DFT results

[r2SCAN+rVV10] Rb2Bi2Cl5F3 (space group Amm2) (remark: without LO-TO splitting): highest Γ-point phonon frequency = 399 cm-1
[GGA-PBEsol] Ga₂BAs₂Sb (space group I4̄m2): lowest zone-center optical phonon frequency (negative if imaginary) = 52.90 cm-1
[PBE+D3(BJ)] Bi2Te2S (space group R3m), sheet, 3 layers: energy of cleavage = 0.54 J/m2
[LDA] TaAs (space group I41md): calculated E_g = 0.00 eV